Simulation summary

[r²SCAN with HSE06 band edges] BaBe2Si2O7 (space group Pmn21), interstitial O: photoluminescence linewidth at 300 K for recombination of a conduction-band electron with the defect in charge state -1 = 1.08 eV
[r²SCAN with HSE06 band edges] high-pressure clinoenstatite (magnesium metasilicate) (space group #15), point defect Ce_Mg, 4e site (0, 0.73, 0.25): photoluminescence linewidth at 300 K for recombination of a conduction-band electron with the defect in charge state +2 = 0.73 eV
[r²SCAN with HSE06 band edges] BiTeO4 (space group #5), point defect N_O, on the 4c site with fractional coordinates (0.1, 0.3, 0.36): photoluminescence linewidth at 300 K for recombination of a conduction-band electron with the defect in charge state 0 = 0.68 eV
[r²SCAN with HSE06 band edges] MgTe2O5 (space group #60), point defect Fe_Mg (remark: further charges may be stable): photoluminescence linewidth at 300 K for recombination of a conduction-band electron with the defect in charge state +1 = 0.53 eV
[r²SCAN with HSE06 band edges] double perovskite tricalcium tungstate, point defect V_O, 4e site (0.17, 0.18, 0.45) (remark: further charges may be stable): FWHM at 300 K of the luminescence from hole capture by a centre of charge +1 = 0.77 eV
[r²SCAN with HSE06 band edges] Ca2MgO3 (space group #164), point defect Li_Ca (remark: further charges may be stable): photoluminescence linewidth at 300 K for recombination of a conduction-band electron with the defect in charge state 0 = 0.67 eV
[r²SCAN with HSE06 band edges] Al17O21N3 (space group #1), point defect V_O, Wyck. 1a, frac. coords. 0.84 0.58 0.82 (remark: further charges may be stable): photoluminescence linewidth at 300 K for recombination of a conduction-band electron with the defect in charge state +1 = 0.79 eV
[r²SCAN with HSE06 band edges] Sr2PO3N (space group #62), point defect C_N: photoluminescence linewidth at 300 K for recombination of a conduction-band electron with the defect in charge state 0 = 0.68 eV
[r²SCAN+rVV10 with HSE06 band edges] Na4HgP2 (space group #166), point defect V_P: FWHM at 300 K of the luminescence from hole capture by a centre of charge 0 = 0.29 eV
[r²SCAN with HSE06 band edges] NaCuTiS3 (space group #62), point defect Mn_Cu (remark: further charges may be stable): FWHM at 300 K of the luminescence from hole capture by a centre of charge 0 = 0.33 eV
[r²SCAN with HSE06 band edges] H-lanthanum borate (space group #11), point defect Cl_O, 2e site (0.83, 0.25, 0.88): FWHM at 300 K of the luminescence from hole capture by a centre of charge 0 = 1.04 eV
[r²SCAN with HSE06 band edges] ZnAlPSe (space group #160), point defect V_Se (remark: further charges may be stable): photoluminescence linewidth at 300 K for recombination of a conduction-band electron with the defect in charge state +2 = 0.42 eV
[HSE06] HfSiO4 (space group I41/amd), Al on Si's site (remark: further charges may be stable): photoluminescence linewidth at 300 K for recombination of a conduction-band electron with the defect in charge state 0 = 0.74 eV
[r²SCAN with HSE06 band edges] Sr2(CN2)Cl2 (space group #12), point defect La_Sr: FWHM at 300 K of the luminescence from hole capture by a centre of charge -1 = 0.79 eV
[HSE06] scheelite-type calcium molybdate, point defect Mo_i: photoluminescence linewidth at 300 K for recombination of a conduction-band electron with the defect in charge state +3 = 0.65 eV
[r²SCAN with HSE06 band edges] rock salt barium monoxide (space group #225), point defect V_Ba: photoluminescence linewidth at 300 K for recombination of a conduction-band electron with the defect in charge state -1 = 0.47 eV